## stannite CZTSe
MACE-MPA-0 (machine-learned potential) results
wavenumber of the lowest-lying optical phonon at the Brillouin zone centre (negative if imaginary): 56.91 cm-1

## Pd3NiSi2 (P-4m2, No. 115)
HSE06 results
wavenumber of the lowest-lying optical phonon at the Brillouin zone centre (negative if imaginary): 102.7 cm-1

## In3Al2NSb4 (R3m, No. 160)
PET-OMAD-S (machine-learned potential) results
wavenumber of the lowest-lying optical phonon at the Brillouin zone centre (negative if imaginary): 24.10 cm-1

## NbW3Mo (Fmm2)
MACE-MPA-0 (machine-learned potential) results
wavenumber of the lowest-lying optical phonon at the Brillouin zone centre (negative if imaginary): 69.38 cm-1

## LaY2NC2 (P-3m1, No. 164), +2% biaxial strain parallel to (0001)
PBEsol results
wavenumber of the lowest-lying optical phonon at the Brillouin zone centre (negative if imaginary): 104.9 cm-1

## PbAl2S4 (I422, No. 97)
SG4 results
wavenumber of the lowest-lying optical phonon at the Brillouin zone centre (negative if imaginary): 23.00 cm-1
ε∞ (isotropic average): 7.392
polarization-averaged long-wavelength refractive index: 2.719
double refraction (ne − no): -0.115

## Li3CrMo2O6 (C2/m)
r2SCAN results
remark: not the ground state; doubtful
wavenumber of the lowest-lying optical phonon at the Brillouin zone centre (negative if imaginary): -811.8 cm-1

## Cu2SnGeP4 (I-4)
MACE-MPA-0 (machine-learned potential) results
wavenumber of the lowest-lying optical phonon at the Brillouin zone centre (negative if imaginary): 80.86 cm-1

## MgCdSTe (P3m1, No. 156)
optPBE-vdW results
wavenumber of the lowest-lying optical phonon at the Brillouin zone centre (negative if imaginary): 39.24 cm-1

## Cs2SrH4 (I4/mmm, No. 139)
HSE06 results
wavenumber of the lowest-lying optical phonon at the Brillouin zone centre (negative if imaginary): 40.70 cm-1

## Sr2CaBN3 (P4/mmm, No. 123)
vdW-DF3-opt2 results
wavenumber of the lowest-lying optical phonon at the Brillouin zone centre (negative if imaginary): 45.93 cm-1

## CaCdC4N4S4 (C2, No. 5)
PBEsol results
wavenumber of the lowest-lying optical phonon at the Brillouin zone centre (negative if imaginary): 56.04 cm-1
ε∞ (isotropic average): 3.583
polarization-averaged long-wavelength refractive index: 1.893

## Ni2Zn2Ge (P-3m1, No. 164)
PBEsol results
wavenumber of the lowest-lying optical phonon at the Brillouin zone centre (negative if imaginary): 122.7 cm-1
basal-plane ρe-ph at room temperature: 7.793 μΩ·cm
ρph(300 K) along c: 13.26 μΩ·cm
dimensionless electron–phonon coupling λel-ph: 0.297
electronic mean free path ℓ at room temperature: 10.51 nm

## MgPb3Sn2Te6 (C2/m, No. 12)
PET-OMAD-S (machine-learned potential) results
wavenumber of the lowest-lying optical phonon at the Brillouin zone centre (negative if imaginary): 28.25 cm-1

## copper(II) oxide (P4_2/mmc, No. 131), +3% biaxial strain parallel to (100)
PBEsol results
wavenumber of the lowest-lying optical phonon at the Brillouin zone centre (negative if imaginary): 170.3 cm-1

## Cd4SSe2Te (I-42m, No. 121)
PBEsol results
wavenumber of the lowest-lying optical phonon at the Brillouin zone centre (negative if imaginary): 40.35 cm-1